DFT results

Crystal; Space group; Functional; Result
Na₂Hg(CO₃)₂; R3̄, No. 148; HSE06; calculated band gap 3.39 eV
Nb₂C; P3̄m1, No. 164; r²SCAN+D4; bulk modulus 234 GPa